Crystal & Space group & Case & Functional & E_vac − E_CBM [eV] \\
\hline
RbAu₂PSe₄ & #23 & (010) surface plane, 16.0 Å film & r2SCAN & 3.59 \\